Simulation summary

DFT-PBEsol predicts that Te1 V3 (I-42m) has a conventional cell volume (32 atoms) of 486.3 Å³. DFT-PBEsol predicts that Au1 In2 Ni1 (P3m1) has a unit cell volume of 75.77 Å³ and a number of formula units Z of 1. TM predicts that Be1 Hg2 Se1 Te2 (P3m1) has a cell volume V of 170.5 Å³, a number of atoms in the cell of 6 and a volume per atom of 28.42 Å³. r2SCAN+rVV10 gives Bi1 Te3 Y1 (R-3m) a conventional cell volume (hexagonal axes, Z = 6) of 1050 Å³ and a volume per atom of 35.01 Å³. DFT-PBEsol gives CsCl-type LaIn a unit cell volume (2 atoms) of 59.08 Å³. DFT-r2SCAN gives Ir4 Pt1 Ti5 (P4/mmm) a conventional cell volume of 150.1 Å³, a number of atoms in the cell of 10 and a volume per atom of 15.01 Å³. r2SCAN+rVV10 gives La1 Na2 Pa1 Se4 (P2/m) a volume of the conventional unit cell (Z = 1) of 215.8 Å³. DFT-PBEsol predicts that Ge1 Mg1 Pt1 (P-62m) has a volume of the unit cell (Z = 3) of 149.7 Å³. r2SCAN+U+rVV10 gives Cl7 Se1 Ti3 (P3) a volume of the unit cell of 260.5 Å³ and a number of atoms in the cell of 11. PET-OMat-S (machine-learned potential) gives Ga2 Li1 Sc2 (P4/mbm) a unit cell volume (10 atoms) of 195.7 Å³. PET-OMAD-S (machine-learned potential) gives Al3 In1 N4 (Cm) a unit-cell volume of 186.3 Å³, a number of formula units Z of 2 and a volume per atom of 11.65 Å³. PET-OMat-S (machine-learned potential) predicts that ordered WGe0.5Si1.5 (Amm2) has a unit-cell volume (12 atoms) of 169.1 Å³. PET-OMAD-S (machine-learned potential) gives Ca1 Mg1 Sn1 (F-43m) a cell volume V of 354.0 Å³ and a number of atoms in the cell of 12. PET-OMat-S (machine-learned potential) gives RuGe (Pm-3m) a unit cell volume (2 atoms) of 27.97 Å³. r2SCAN+D3(BJ) predicts that Bi1 Cs1 K1 Rb1 (F-43m) has a unit cell volume of 689.2 Å³ and a number of formula units Z of 4. DFT-r2SCAN predicts that Ca1 Cu3 Sc2 (P4/mmm) has a unit-cell volume (6 atoms) of 110.8 Å³. MACE-MPA-0 (machine-learned potential) gives Ga1 Mg2 Ni1 O6 (R3) a volume of the unit cell (hexagonal axes, 30 atoms) of 299.9 Å³. PBE+D3(BJ) gives O3 Sn2 Zn1 (P21/m) a unit cell volume (12 atoms) of 206.6 Å³. DFT-r2SCAN gives Ga2 La1 Mg1 Zn1 (I-4m2) a cell volume (10 atoms) of 210.2 Å³. DFT-PBEsol predicts that HfZrC2 (Fd-3m) has a conventional cell volume of 799.7 Å³, a number of formula units Z of 16 and a volume per atom of 12.50 Å³. DFT-r2SCAN gives La7 N14 Sr1 Zr6 (R-3) a conventional cell volume (hexagonal axes, 84 atoms) of 1269 Å³. DFT-PBEsol gives Fe1 In1 Mo1 (I4mm) a unit cell volume of 91.48 Å³, a number of formula units Z of 2 and a volume per atom of 15.25 Å³. DFT-r2SCAN predicts that Bi3Nb3TeO14 (R3) has a unit cell volume (hexagonal axes) of 940.0 Å³ and a number of formula units Z of 3. MACE-MPA-0 (machine-learned potential) gives Hg2 Mn1 S3 (I-4m2) a unit cell volume (Z = 2) of 301.0 Å³.